Simulation summary

rhombohedral ordered Mg0.5Zn0.5O (space group R3m, No. 160), +2.25% uniaxial strain along [11-20]
functional: DFT-PBEsol
volume: 12 A^3/atom